DFT results

DFT-r2SCAN predicts that LaRh2Ga2 [I4/mmm] has a NN Rh–Ga separation of 2.46 angstrom and a NN La–Rh separation of 3.32 angstrom.

DFT-r2SCAN gives orthorhombic NaCdAsO4 [No. 62] a NN As–O separation of 1.68 angstrom, a NN Cd–O separation of 2.24 angstrom and a NN Na–O separation of 2.36 angstrom.

DFT-r2SCAN gives rhombohedral intermetallic AgZn6Ga12 [No. 148] a NN Zn–Ga separation of 2.58 angstrom and a NN Ag–Ga separation of 2.64 angstrom.

r2SCAN+rVV10 predicts that monoclinic HoI2Cl [No. 12] has a NN Ho–Cl separation of 2.63 angstrom and a NN Ho–I separation of 3.00 angstrom.

DFT-r2SCAN predicts that LaNiIn2 [Cmcm] has a NN Ni–In separation of 2.67 angstrom and a NN La–Ni separation of 3.07 angstrom.

r2SCAN+U predicts that monoclinic RbMnF4·H2O [No. 15] has a NN O–H separation of 0.97 angstrom, a NN H–F separation of 1.72 angstrom, a NN Mn–F separation of 1.81 angstrom and a NN Rb–F separation of 2.76 angstrom.

DFT-r2SCAN gives monoclinic sodium molybdenum nitride (Na3MoN3) [No. 9] a NN Mo–N separation of 1.80 angstrom and a NN Na–N separation of 2.33 angstrom.

r2SCAN+rVV10 predicts that orthorhombic rubidium cerium gold selenide (RbCeAuSe3) [No. 63] has a NN Au–Se separation of 2.56 angstrom, a NN Ce–Se separation of 2.87 angstrom and a NN Rb–Se separation of 3.42 angstrom.

DFT-r2SCAN gives monoclinic CsTlCO3 [No. 12] a NN C–O separation of 1.27 angstrom, a NN Tl–O separation of 2.54 angstrom and a NN Cs–O separation of 3.01 angstrom.

r2SCAN+rVV10 gives BaAg2SnSe4 [Ama2] a NN Sn–Se separation of 2.52 angstrom, a NN Ag–Se separation of 2.62 angstrom and a NN Ba–Se separation of 3.33 angstrom.

DFT-r2SCAN predicts that monoclinic Bi2MgMnS4Br2 [No. 12] has a NN Mn–S separation of 2.51 angstrom, a NN Bi–S separation of 2.60 angstrom, a NN Mg–S separation of 2.60 angstrom and a NN Mg–Br separation of 2.68 angstrom.

r2SCAN+rVV10 predicts that trigonal hafnium tin chloride (HfSnCl6) [No. 163] has a NN Hf–Cl separation of 2.46 angstrom and a NN Sn–Cl separation of 2.81 angstrom.

DFT-r2SCAN gives La4CNCl2 [P2/m] a NN La–N separation of 2.58 angstrom, a NN La–C separation of 2.61 angstrom and a NN La–Cl separation of 3.13 angstrom.

r2SCAN+rVV10 gives monoclinic sodium actinium scandium telluride (Na2AcScTe4) [No. 10] a NN Sc–Te separation of 2.99 angstrom, a NN Na–Te separation of 3.14 angstrom and a NN Ac–Te separation of 3.27 angstrom.

r2SCAN+rVV10 gives monoclinic TcPoF6 [No. 12] a NN Tc–F separation of 1.90 angstrom and a NN Po–F separation of 2.27 angstrom.

DFT-r2SCAN predicts that trigonal silver plutonium fluoride (AgPuF6) [No. 163] has a NN Pu–F separation of 2.08 angstrom and a NN Ag–F separation of 2.35 angstrom.

r2SCAN+U gives Mn2GeO4 [Pbam] a NN Ge–O separation of 1.87 angstrom and a NN Mn–O separation of 2.14 angstrom.

DFT-r2SCAN gives Ba2AuGa4Ge3 [P-4m2] a NN Ga–Ge separation of 2.64 angstrom, a NN Au–Ga separation of 2.66 angstrom and a NN Ba–Au separation of 3.49 angstrom.

DFT-r2SCAN gives Sr4N2F5 [Immm] a closest N–N contact distance of 1.34 angstrom, a NN Sr–N separation of 2.40 angstrom and a NN Sr–F separation of 2.49 angstrom.

DFT-r2SCAN predicts that Ca2Ir2ZnGa3 [Cm] has a NN Ir–Ga separation of 2.52 angstrom, a NN Ir–Zn separation of 2.57 angstrom and a NN Ca–Ir separation of 2.90 angstrom.

r2SCAN+rVV10 gives monoclinic strontium antimonide (SrSb5) [No. 12] a closest Sb–Sb contact distance of 2.86 angstrom and a NN Sr–Sb separation of 3.30 angstrom.

DFT-r2SCAN gives Sm3HoO6 [R-3] a NN Ho–O separation of 2.23 angstrom and a NN Sm–O separation of 2.28 angstrom.

DFT-r2SCAN gives Ba3Rh2ZrO9 [P63/mmc] a NN Rh–O separation of 1.99 angstrom, a NN Zr–O separation of 2.08 angstrom and a NN Ba–O separation of 2.89 angstrom.

DFT-r2SCAN gives monoclinic lithium scandium plutonium sulfide (Li2ScPuS4) [No. 10] a NN Sc–S separation of 2.60 angstrom, a NN Li–S separation of 2.65 angstrom and a NN Pu–S separation of 2.75 angstrom.